Computed values

r2SCAN+rVV10 predicts that cubic PaRbO3 (001) [Pm-3m] (remark: may be polar) has a surface energy per unit area of 1.53 J m-2.
DFT-r2SCAN predicts that monoclinic Sc6CSe5 [C2/m] has a CIE L* of 50, a CIELAB a* (+ red, − green) of 9, a yellowness (b*) of -8 and a CIELAB chroma C* of 12.